| crystal | space group | functional | result |
|---|---|---|---|
| TiRuCoAl | #47 | r2SCAN | unit cell volume 51.90 Å³; number of formula units Z 1 |
| SrMg2Bi2 | P-3m1 | r²SCANh | cell volume (5 atoms) 159.9 Å³ |
| Ca$_2$AlVO$_6$ | #4 | r2SCAN | unit cell volume (Z = 2) 207.2 Å³ |
| BeHgGe$_2$P$_4$ | #82 | r2SCAN | unit-cell volume 317.1 Å³; number of formula units Z 2 |